Formula  Symmetry  Theory  Unit cell volume (Z = 2) [Å³]
MoS2Se2Sn  Cm, no. 8  PBE+D3(BJ)  251.4